Simulation summary

Within r2SCAN+rVV10, glassy HfSiON (35.2 at.% Hf, 3.1 at.% Si, 32.1 at.% O and 29.6 at.% N) (remark: a learned potential made the glass) is found to have a density of 9.719 g/cm^3, a tensile modulus of 173.241 GPa, an avg. CN of cations of 5.910, an average bond length of 2.122 angstrom and a formation energy relative to the pure elements of -2.674 eV atom⁻¹.

Within vdW-DF-cx, monoclinic BiInS$_3$ (P2$_1$/m) is found to have a density of 5.66 g/cm^3.

rhombohedral ordered Hg$_{0.2}$Cd$_{0.8}$S (R3m) was studied in r²SCAN, where its density equals 5.28 g/cm^3, its decomposition energy ΔE$_d$ (compound minus competing phases) equals 10 meV per atom and its atomisation energy per atom equals 2.64 eV atom⁻¹. As measured, Hg0.2Cd0.8S (phase not stated) has a density of 5.492 g/cm³ (orthorhombic, calculated from X-ray cell).

Within r2SCAN+rVV10, amorphous Sb39Se61 (remark: a learned potential made the glass) is found to have a density of 5.22 g/cm^3.